Task: estimate the r²SCAN+U result for Fe₂P₂O₇ [No. 14].
Answer: electron density-of-states effective mass 5.1 m_e, conduction-band effective DOS at 300 K 2.9e+20 cm⁻³, separation between the lowest conduction band and the next one of the same spin 0.00 eV, density-of-states mass md* for holes 20 m_e, Nv at 300 K 2.2e+21 cm⁻³ and energy separation to the next valence band of the same spin 0.00 eV

Q: What does r²SCAN+rVV10 give for Al(111) [Fm-3m] deposited on AuSn(0001) [P6₃/mmc]?
A: The closest atomic contact across the interface is 2.48 angstrom.

Q: What does optB88-vdW give for W₃Rh₅ [No. 38]?
A: The density of states within about 0.2 eV of the Fermi energy is 0.801 states/eV per atom.

Q: What does DFT-r2SCAN give for Na₂Tm₂B₂TeO₁₀ [No. 14]?
A: The incompressibility is 115 GPa.

Task: estimate the DFT-r2SCAN result for Fe₂Rh₂Pt₅ [No. 69].
Answer: density of states at the Fermi energy including spin-orbit interaction 0.71 per eV per atom and cohesive energy per atom with spin-orbit coupling (SOC) 5.26 eV atom⁻¹

Task: estimate the G0W0@HSE06 with spin-orbit coupling result for Ge₂As₂Te₅ [No. 164] (start: HSE06).
Answer: G₀W₀ margin of the topological class 0.32 eV and E_inv (G0W0, negative for inverted bands) 0.32 eV

Task: estimate the SCAN result for Pd₂In₃ [No. 164] (biaxially strained by -2.4% in the (0001) plane).
Answer: density of states within about 0.2 eV of the Fermi energy 0.245 states/eV per atom

Q: What does AK13 give for MgGaAlSe₂Te₂ [No. 1]?
A: The directionally averaged hole effective mass (harmonic mean) is 1.275 m_e.

Q: What does DFT-r2SCAN give for BaZn2(AsO4)2 [R-3]?
A: The mean Bader basin volume V_Bader of Ba is 24.9 Å³, the mean Bader basin volume V_Bader of Zn is 8.4 Å³, the mean Bader basin volume V_Bader of As is 7.7 Å³ and the mean Bader basin volume V_Bader of O is 14.2 Å³.

Q: What does DFT-r2SCAN give for BiCu₃Ni₄O₁₂ [No. 204]?
A: The shear modulus G is 96 GPa and the E-modulus is 251 GPa.

Q: What does DFT-r2SCAN give for Sc₄CoAu [No. 15]?
A: The atomic volume is 20.3 Å³/atom.

Q: What does DFT-r2SCAN give for a neutral Zn monovacancy (VZn) in Zn₂₀BeS₂₀ [No. 1] (under zinc-rich conditions)?
A: The ΔEf is 0.25 eV.

Q: What does r²SCAN+U+rVV10 give for VO(OH)₂ [No. 15]?
A: The mean local plus induced spin moment per V atom is 1 Bohr magnetons.

Task: estimate the DFT-r2SCAN result for LaVSe3 [Pnma].
Answer: calculated band-gap energy 0.15 eV

Q: What does r²SCAN+rVV10 give for AuAsSe [No. 29]?
A: The intralayer electron effective mass is 0.30 m_e, the electron density-of-states effective mass is 0.64 m_e, the conduction-band effective DOS at 300 K is 1.3e+19 cm⁻³, the energy separation between the two lowest conduction bands is 0.23 eV, the valence-band hole effective mass is 0.48 m_e and the mh* (∥ layers) is 0.61 m_e.

Task: estimate the DFT-r2SCAN result for Sc2SnN [R-3m].
Answer: EFG Vzz (Sc) 1.03 ×10²¹ V/m², asymmetry parameter of the electric field gradient at Sc 0.00, size of the Sc NMR quadrupolar coupling CQ 5.50 MHz, highest-frequency Sc NQR line 1.18 MHz, EFG Vzz (Sn) -34.0 ×10²¹ V/m² and asymmetry parameter of the electric field gradient at Sn 0.00

Q: What does DFT-r2SCAN give for ScAlN2 [P4/mmm] (-1.2% biaxial strain in the (001) plane)?
A: The atomic volume is 9.9 Å³/atom.

Task: estimate the r²SCAN+rVV10 result for AgSbTe2 [R-3m].
Answer: absorptive part ε2 of the interband dielectric function averaged from 800 to 2500 nm 24

Task: estimate the r²SCAN+rVV10 result for Cu₂S(100) [P4₃2₁2] deposited on InGaSb₂(100) [P-4m2] [zincblende (110)].
Answer: work per unit area to separate the interface into two free surfaces 0.44 J m-2, closest atomic contact across the interface 2.53 angstrom and interface dipole 0.61 eV

Q: What does r²SCAN+rVV10 give for Ir(111) on TiN(001) (rock salt structure)?
A: The reversible work per unit area to separate the interface into two free surfaces is 3.00 J m-2, the metal–substrate work of adhesion Wa (not exceeding 2σ_metal) is 3.00 J m-2, the θc is 88 deg and the equilibrium interface separation deq is 2.23 angstrom.

Task: estimate the r²SCAN+rVV10 result for Sr₂RhP [No. 160].
Answer: Drude plasma frequency 3.55 eV, root mean square (RMS) electron velocity on the Fermi surface 4.54 ×10⁵ m/s, bulk resistivity × electron mean free path 20.8 ×10⁻¹⁶ Ω m², minimum plasma frequency 0.58 eV, Drude plasma energy (maximum over directions) 4.33 eV and ρ0λ along the best axis 14.1 ×10⁻¹⁶ Ω m²

Task: estimate the r²SCAN+U result for InWO4 [P2/c].
Answer: net spin moment 0.00 Bohr magnetons per atom

Task: estimate the r²SCAN + SOC result for free holes in ordered Sr₀.₈Ca₀.₂O [No. 87].
Answer: largest ratio of power factor to scattering time at 300 K 41 ×10¹⁰ W/(m K² s), largest ratio of power factor to scattering time at 600 K 82 ×10¹⁰ W/(m K² s) and largest ratio of power factor to scattering time at 900 K 96 ×10¹⁰ W/(m K² s)

Q: What does r²SCAN+rVV10 give for Mg3Zn2Te5 [I-4m2]?
A: The ΔHf is -0.81 eV atom⁻¹.